First-principles data

r2SCAN meta-GGA gives Ra3Am2O5Te (Pmmm, No. 47) a net moment of 0.00 μB/formula unit.
r²SCAN+D4 gives H3IO2 (Cm, No. 8) a total magnetic moment of 0.00 μB/formula unit.
r2SCAN meta-GGA predicts that CoMn2GeTe2 (P63/mmc, No. 194) (remark: the magnetic order is undecided) has a total spin moment of 8.29 μB/formula unit.
HSEsol gives Zr2FeNiSb2 (I-42d) a total magnetic moment per formula unit of 0.00 μB.
r²SCAN+U gives CsFe(SO4)2 (P-3) a net magnetic moment of 0.00 μB per formula unit.
DFT (PBEsol) predicts that NbFe2Co8 (C2/m, No. 12) (remark: another spin order may be lower) has a magnetic moment of 14.12 μB per formula unit.
r²SCAN+rVV10 predicts that SnW2O8 (C2/c) has a magnetic moment per formula unit of 0.00 μB.
r²SCAN+rVV10 gives Tl2CdInTe5 (Imm2) a total magnetic moment per formula unit of 0.00 μB.